At the r2SCAN+U level, Li2MnV(PO4)2F2 (space group P-1) shows an absolute value of the nuclear quadrupole coupling constant of manganese of 20.5 MHz, a highest pure quadrupole resonance frequency of manganese of 5.57 MHz, an EFG Vzz (V) of -8.51 ×10²¹ V/m², a ηQ(V) of 0.30, an absolute value of the nuclear quadrupole coupling constant of vanadium of 10.7 MHz and a highest pure quadrupole resonance frequency of vanadium of 2.27 MHz.